{"compound": "BaHfS3", "space_group": "P4mm", "method": "PET-OMAD-S+D3(BJ) (machine-learned potential)", "conventional cell volume [Å³]": 117.6, "number of formula units Z": 1}
{"compound": "SnSi₇C₂", "space_group": "Cm", "method": "DFT-PBEsol", "unit cell volume (20 atoms) [Å³]": 337.5}
{"compound": "HCl", "space_group": "Cmc21", "method": "r2SCAN+rVV10", "cell volume [Å³]": 144.0, "number of formula units Z": 4}
{"compound": "Tl₂NpCl₄F₂", "space_group": "C2/m", "method": "r2SCAN+rVV10", "volume of the unit cell [Å³]": 451.1, "number of formula units Z": 2}
{"compound": "Ru2CuAl", "space_group": "P2/m", "method": "DFT (LDA)", "unit cell volume [Å³]": 51.40, "number of atoms in the cell": 4}
{"compound": "Na₂Cu₂Mn₃O₁₀", "space_group": "C2/m", "method": "r2SCAN+U", "unit cell volume [Å³]": 398.1, "number of formula units Z": 2}
{"compound": "InGa₄P₂Bi₃", "space_group": "Imm2", "method": "DFT-r2SCAN", "volume of the conventional unit cell [Å³]": 554.6, "number of formula units Z": 2}
{"compound": "LiBO2", "space_group": "P21", "method": "r2SCANh", "unit cell volume [Å³]": 74.48, "number of atoms in the cell": 8}
{"compound": "Ba₃Sr", "space_group": "Pmm2", "method": "DFT-PBEsol", "unit cell volume [Å³]": 225.8, "number of formula units Z": 1, "volume per atom [Å³]": 56.45}
{"compound": "TiSiC₂", "space_group": "P6₃mc", "method": "PET-OMAD-S+D3(BJ) (machine-learned potential)", "cell volume V (Z = 2) [Å³]": 91.08}
{"compound": "YZrIrO₆", "space_group": "Pca2₁", "method": "DFT-HSE06", "volume of the conventional unit cell [Å³]": 442.1, "number of atoms in the cell": 36}
{"compound": "ferroelectric orthorhombic HfO₂", "method": "DFT-r2SCAN", "unit cell volume [Å³]": 133.6, "number of formula units Z": 4}
{"compound": "Sr₃GeS", "space_group": "Pm3̄m", "method": "MACE-MPA-0 (machine-learned potential)", "unit-cell volume [Å³]": 178.7, "number of atoms in the cell": 5}
{"compound": "NiCoF₄", "space_group": "I4₁md", "method": "r2SCAN+U", "unit cell volume [Å³]": 274.3, "number of formula units Z": 4}
{"compound": "Sc₂TcRu", "space_group": "Fm3̄m", "method": "DFT-PBEsol", "cell volume [Å³]": 258.2, "number of atoms in the cell": 16, "volume per atom [Å³]": 16.14}
{"compound": "Ga3Al3N5Sb", "space_group": "Pmm2", "method": "DFT-PBEsol", "unit-cell volume [Å³]": 165.5, "number of formula units Z": 1}
{"compound": "CuSnAsSe", "space_group": "R3m", "method": "SevenNet-l3i5 (machine-learned potential)", "unit cell volume (hexagonal axes, 12 atoms) [Å³]": 301.5}
{"compound": "Rb2Pd3PtO6", "space_group": "R-3m", "method": "DFT-r2SCAN", "cell volume (hexagonal axes) [Å³]": 640.4, "number of atoms in the cell": 36}
{"compound": "NiAs-type SnCu", "space_group": "P6₃/mmc", "method": "DFT-PBE", "cell volume [Å³]": 77.35, "number of atoms in the cell": 4, "volume per atom [Å³]": 19.34}
{"compound": "cubic fluorite SnO₂", "method": "DFT-PBEsol", "volume of the unit cell [Å³]": 131.5, "number of atoms in the cell": 12}
{"compound": "Li₅BO₄", "space_group": "Pbca", "method": "DFT-r2SCAN", "volume of the conventional unit cell [Å³]": 621.6, "number of formula units Z": 8}
{"compound": "YB₆", "space_group": "Pm3̄m", "method": "PET-OMAD-S (machine-learned potential)", "unit cell volume [Å³]": 67.69, "number of atoms in the cell": 7}
{"compound": "K₂Zn₃O₄", "space_group": "C2/c", "method": "r2SCAN+rVV10", "volume of the unit cell [Å³]": 512.3, "number of formula units Z": 4}
{"compound": "LaCu₅", "space_group": "F4̄3m", "method": "PET-OMat-S (machine-learned potential)", "unit cell volume [Å³]": 372.3, "number of formula units Z": 4, "volume per atom [Å³]": 15.51}